DFT results

1. Y2Cu(SO4)2(TeO3)2 (space group P-1), at 300 K: r2SCAN size of cubic forces relative to harmonic forces in per cent for classical thermal motion 14, percentage of the inverse lifetime of heat-carrying phonons due to four-phonon collisions 16, coherence contribution to lattice thermal conductivity in percent 14
2. Co₂MgSbO₆ (space group No. 146), for T = 300 K: r2SCAN+U size of cubic forces relative to harmonic forces in per cent for classical thermal motion 14, percentage of the inverse lifetime of heat-carrying phonons due to four-phonon collisions 3, coherence contribution to lattice thermal conductivity in percent 1
3. Mg₅CaAs₄ (space group No. 164), for T = 300 K: r2SCAN size of cubic forces relative to harmonic forces in per cent for classical thermal motion 20, percentage of the inverse lifetime of heat-carrying phonons due to four-phonon collisions 14, coherence contribution to lattice thermal conductivity in percent 10
4. ZnHgTe₂ (space group No. 31), for T = 300 K: r2SCAN+rVV10 size of cubic forces relative to harmonic forces in per cent for classical thermal motion 25, percentage of the inverse lifetime of heat-carrying phonons due to four-phonon collisions 34, coherence contribution to lattice thermal conductivity in percent 8
5. ZnK₄As₂ (space group No. 166), for T = 300 K: r2SCAN+rVV10 size of cubic forces relative to harmonic forces in per cent for classical thermal motion 27, percentage of the inverse lifetime of heat-carrying phonons due to four-phonon collisions 11, coherence contribution to lattice thermal conductivity in percent 9
6. Nd2HgO4 (space group C2/m), at 600 K: r2SCAN size of cubic forces relative to harmonic forces in per cent for classical thermal motion 23, percentage of the inverse lifetime of heat-carrying phonons due to four-phonon collisions 9, coherence contribution to lattice thermal conductivity in percent 13
7. Ba2CaTeO6 (space group Fm-3m), at 600 K: r2SCAN size of cubic forces relative to harmonic forces in per cent for classical thermal motion 20, percentage of the inverse lifetime of heat-carrying phonons due to four-phonon collisions 37, coherence contribution to lattice thermal conductivity in percent 21
8. Cu2InGaS4 (space group I-42m), at 600 K: r2SCAN size of cubic forces relative to harmonic forces in per cent for classical thermal motion 30, percentage of the inverse lifetime of heat-carrying phonons due to four-phonon collisions 27, coherence contribution to lattice thermal conductivity in percent 5
9. Sr₅Te₄Se (space group No. 139), for T = 600 K: r2SCAN+rVV10 size of cubic forces relative to harmonic forces in per cent for classical thermal motion 25, percentage of the inverse lifetime of heat-carrying phonons due to four-phonon collisions 24, coherence contribution to lattice thermal conductivity in percent 10
10. CrPTeS₃ (space group No. 12), for T = 300 K: r2SCAN+rVV10 size of cubic forces relative to harmonic forces in per cent for classical thermal motion 16, percentage of the inverse lifetime of heat-carrying phonons due to four-phonon collisions 11, coherence contribution to lattice thermal conductivity in percent 1
11. AlInO₃ (space group No. 194), for T = 600 K: r2SCAN size of cubic forces relative to harmonic forces in per cent for classical thermal motion 20, percentage of the inverse lifetime of heat-carrying phonons due to four-phonon collisions 6, coherence contribution to lattice thermal conductivity in percent 4
12. Se₂S (space group No. 5), for T = 300 K: r2SCAN+rVV10 size of cubic forces relative to harmonic forces in per cent for classical thermal motion 19, percentage of the inverse lifetime of heat-carrying phonons due to four-phonon collisions 12, coherence contribution to lattice thermal conductivity in percent 3